When monoclinic Ca$_{5}$Re$_{6}$O$_{24}$ (#5) is calculated with r2SCAN (remark: the magnetic order is undecided), the magnetic moment is 4.00 μB/formula unit.
We ran r2SCAN+U on triclinic BiNiReO$_{6}$ (#2) and found that its magnetic moment is 0.00 μB/formula unit.
When tetragonal KLaRu$_{2}$O$_{6}$ (#121) is calculated with HSE06 (remark: another spin order may be lower), the magnetic moment is 4.00 μB/formula unit.
When rhombohedral Sr$_{7}$Ti$_{6}$Nb$_{2}$O$_{24}$ (#155) is calculated with HSE06, the magnetic moment is 0.00 μB/formula unit.
When monoclinic LaVNbO$_{6}$ (#5) is calculated with PBE+U, the magnetic moment is 1.00 μB/formula unit.
We ran r2SCAN on monoclinic Sr$_{5}$Rh$_{16}$O$_{32}$ (#8) (remark: the magnetic order is undecided) and found that its magnetic moment is 0.00 μB/formula unit.
We ran r2SCAN+rVV10 on rhombohedral LiNbF$_{6}$ (#148) and found that its magnetic moment is 0.00 μB/formula unit.
We ran r2SCAN+rVV10 on RhTe (P63/mmc) and found that its magnetic moment is 0.00 μB/formula unit.
When triclinic RaSrAmSbO$_{6}$ (#2) is calculated with r2SCAN, the magnetic moment is 6.0 μB/formula unit.
When BaIrTe3 (P63/mmc) is calculated with r2SCAN, the magnetic moment is 0.00 μB/formula unit.
When tetragonal Sr$_{2}$FeCoO$_{6}$ (#123) is calculated with PBE, the magnetic moment is 5.90 μB/formula unit.
We ran optB88-vdW on NaMnF3 (Pnma) (remark: in its own antiferromagnetic order) and found that its magnetic moment is 0.00 μB/formula unit.
When tetragonal CaWO$_{4}$ (#121) is calculated with HSE06, the magnetic moment is 0.00 μB/formula unit.
We ran r2SCAN on trigonal NaLiFe$_{4}$O$_{6}$ (#164) (remark: another spin order may be lower) and found that its magnetic moment is 18.0 μB/formula unit.
We ran r2SCAN+rVV10 on monoclinic Y$_{6}$C$_{2}$N (#12) and found that its magnetic moment is 0.96 μB/formula unit.
When tetragonal CaO (#87) is calculated with r2SCAN, the magnetic moment is 0.00 μB/formula unit.
When tetragonal CsLuOF$_{2}$ (#123) is calculated with PBE, the magnetic moment is 0.00 μB/formula unit.
We ran r2SCAN+U on orthorhombic NaUO$_{2}$Br$_{2}$ (#38) and found that its magnetic moment is 0.00 μB/formula unit.
We ran r2SCAN on triclinic Cs$_{2}$MoO$_{3}$(O$_{2}$) (#1) and found that its magnetic moment is 0.00 μB/formula unit.
When MnIrO4 (I41md) is calculated with r2SCAN+U (remark: the magnetic order is undecided), the magnetic moment is 2.0 μB/formula unit.
We ran r2SCAN+rVV10 on monoclinic Li$_{4}$Zn$_{7}$Ge$_{3}$P$_{10}$ (#5) and found that its magnetic moment is 0.00 μB/formula unit.
We ran B3LYP on beta-pyrochlore KOs$_{2}$O$_{6}$ (remark: in its own antiferromagnetic order) and found that its magnetic moment is 0.00 μB/formula unit.
We ran PBE on orthorhombic Y$_{3}$Co$_{2}$Sn$_{5}$Ge$_{2}$ (#65) and found that its magnetic moment is 0.00 μB/formula unit.
We ran r2SCAN on monoclinic Sc$_{8}$NiCu$_{2}$ (#12) and found that its magnetic moment is 1.78 μB/formula unit.